1. NaNb2Se3S (space group P3m1): r2SCAN+rVV10 magnetic moment 0.00 μB/formula unit
2. FeRuIr4 (space group P2/m): rev-vdW-DF2 (remark: another spin order may be lower) net moment per formula unit 1.66 μB
3. Sc5ZrN6 (space group C2/m): r2SCAN magnetic moment 0.00 μB per formula unit
4. Ti3Mn3InAs (space group Amm2): LDA (remark: another spin order may be lower) total magnetic moment per formula unit 4.34 μB
5. Cu4Hg8Ga3RhS16 (space group C2): HSEsol total magnetic moment 2.00 μB/formula unit
6. Y4Rh7Ge6 (space group Im-3m): r2SCAN net moment per formula unit 0.00 μB
7. Cu6In (space group R-3m): r2SCAN magnetic moment per formula unit 0.00 μB
8. CaPd2As (space group Pnma): r2SCAN total magnetic moment per formula unit 0.00 μB
9. ZnWO3F2 (space group C2/m): r2SCANh net moment 0.00 μB/formula unit
10. YFe2P2 (space group I4/mmm): r2SCAN net magnetic moment 0.00 μB per formula unit
11. TiMo4 (space group I4/m): r2SCAN net moment 0.00 μB/formula unit
12. Co2Ag3Ni3 (space group Amm2): LDA (remark: another spin order may be lower) total magnetic moment 4.90 μB/formula unit
13. CoRh (space group P-3m1): r2SCAN (remark: another spin order may be lower) magnetic moment 2.5 μB/formula unit
14. Y2NiOsO6 (space group P21/c): r2SCAN net magnetic moment 0.00 μB/formula unit
15. Ti2GaSb3 (space group P-4m2): r2SCAN net moment per formula unit 0.00 μB
16. TiZnAu (space group I4mm): mTASK (remark: another spin order may be lower) total spin moment per formula unit 1.42 μB
17. CoPd2Ni (space group Pmm2): WC (remark: another spin order may be lower) net moment per formula unit 3.23 μB
18. orthorhombic perovskite SrNbO3: r2SCAN total magnetic moment 0.00 μB/formula unit
19. Th35N36 (space group P4/mmm): r2SCAN total spin moment 0.00 μB/formula unit
20. CrCoGe (space group P63/mmc): r2SCAN magnetic moment 0.00 μB/formula unit
21. CoBe8Ga (space group R-3m): r2SCAN magnetic moment 0.00 μB per formula unit
22. NdNiAl4 (space group Cmcm): r2SCAN (remark: 4f moments left out) total magnetization 0.00 μB per formula unit
23. Ge4SeS7 (space group C2/c): optB86b-vdW magnetic moment 0.00 μB per formula unit
24. Y4Zn3In (space group R-3m): r2SCAN total magnetic moment 0.00 μB/formula unit